First-principles data

Formula; Space group; Functional; ΔE_mix vs. Fm-3m LaTe and Fm-3m LaP [meV atom⁻¹]
La2PTe; P4/mmm; LDA; 42.32